First-principles data

Compound & Symmetry & Theory & Remark & Result \\
\hline
Pd₁₃Te₃ & Fd3̄m & r2SCAN meta-GGA & - & volume of the unit cell (128 atoms) 2092 Å³ \\
CsHF₂ (cesium bifluoride) & R3̄m & r2SCAN meta-GGA & - & volume of the unit cell (hexagonal axes, Z = 3) 280.7 Å³ \\
VBr3 & Ama2 & r2SCAN+U+rVV10 & - & volume of the unit cell (Z = 8) 848.0 Å³ \\
ZnTe (zinc telluride) & P6₄22 & PET-MAD-S 1.6 (machine-learned potential) & - & volume of the unit cell 155.7 Å³; number of formula units Z 3 \\
Sc2Zr2Fe2SiGe3 & Cm & HSE06 hybrid DFT & - & volume of the unit cell (20 atoms) 328.9 Å³; volume per atom 16.45 Å³ \\
gamma-copper(I) iodide & F4̄3m & rVV10 & - & volume of the unit cell (Z = 4) 227.0 Å³ \\
CaCu₂Se₄Sr & P4/mmm & SevenNet-l3i5 (machine-learned potential) & - & volume of the unit cell 185.4 Å³; number of formula units Z 1 \\
CCl₂Hf₂ & P3̄m1 & HSE06+D3 & - & volume of the unit cell (5 atoms) 85.65 Å³ \\
B19′ PdTi & - & MACE-MPA-0 (machine-learned potential) & doubtful & volume of the unit cell (Z = 2) 62.35 Å³ \\
Ga₃Ir₂RhZr₃ & P6̄2m & r2SCAN meta-GGA & - & volume of the unit cell 153.5 Å³; number of atoms in the cell 9; volume per atom 17.06 Å³ \\
beta-gallium oxide & C2/m & rev-vdW-DF2 & - & volume of the unit cell 215.8 Å³; number of formula units Z 4 \\
SrGeOS2 & P212121 & r2SCAN meta-GGA & - & volume of the unit cell (Z = 4) 432.2 Å³ \\
Pb4MgTi2WO12 & Pmm2 & r2SCAN meta-GGA & - & volume of the unit cell 256.0 Å³; number of atoms in the cell 20 \\
Na₃O₉Sb₂Ta & P3̄m1 & DFT-LDA & - & volume of the unit cell (15 atoms) 176.3 Å³ \\
CaP (calcium monophosphide) & P6̄2m & DFT-LDA & - & volume of the unit cell 271.7 Å³; number of atoms in the cell 12 \\
NbO₄Ti & Cmmm & mBEEF & - & volume of the unit cell (12 atoms) 132.8 Å³ \\
AlRuZr & Cmcm & r2SCAN meta-GGA & - & volume of the unit cell (12 atoms) 205.7 Å³ \\
Li₃O & P6₃/mcm & r2SCAN meta-GGA & - & volume of the unit cell (Z = 2) 141.4 Å³; volume per atom 17.68 Å³ \\
O₈Si₂V₃ & P2₁/c & r2SCAN+U+rVV10 & - & volume of the unit cell (26 atoms) 281.3 Å³ \\
F₄NiRbTl & I4mm & PET-OMat-S (machine-learned potential) & - & volume of the unit cell 241.1 Å³; number of formula units Z 2 \\
C₃Mo₃Sn₂Zr₂ & P3m1 & rev-vdW-DF2 & - & volume of the unit cell (10 atoms) 179.9 Å³ \\
Ga₅PtW₂ & P4/mmm & DFT (PBEsol) & - & volume of the unit cell 121.0 Å³; number of formula units Z 1; volume per atom 15.13 Å³ \\
Si₄TiW & P4/nmm & PET-OMat-S (machine-learned potential) & - & volume of the unit cell (12 atoms) 167.7 Å³ \\
CdS₂TeZn₂ & P3m1 & DFT (PBEsol) & - & volume of the unit cell (Z = 1) 143.2 Å³; volume per atom 23.87 Å³ \\
Heusler HfPd₂Sn & Fm3̄m & BEEF-vdW & - & volume of the unit cell 291.9 Å³; number of atoms in the cell 16 \\
Li3IrH2 & P-3m1 & r2SCAN meta-GGA & - & volume of the unit cell 56.22 Å³; number of formula units Z 1; volume per atom 9.370 Å³ \\
La6Pt4CuAuIn6 & P-62m & DFT (PBEsol) & - & volume of the unit cell 418.7 Å³; number of atoms in the cell 18 \\
SiO₂ (silica) & Ama2 & r2SCAN meta-GGA & - & volume of the unit cell 363.1 Å³; number of formula units Z 8 \\
BeSeTeZn & P1 & DFT-LDA & - & volume of the unit cell 257.3 Å³; number of formula units Z 3 \\
rhombohedral lanthanum oxyfluoride & - & PET-OMat-S (machine-learned potential) & - & volume of the unit cell (hexagonal axes, Z = 6) 290.4 Å³; volume per atom 16.13 Å³ \\
Sc₃Zn₅ & Cmmm & DFT (PBEsol) & - & volume of the unit cell 271.0 Å³; number of atoms in the cell 16 \\
EuZn2P2 & P-3m1 & BLYP & - & volume of the unit cell 106.5 Å³; number of formula units Z 1 \\